Crystal; Theory; Density of states within about 0.4 eV of the Fermi energy [states/eV per atom]
ζ-Nb4C3; r2SCAN; 0.319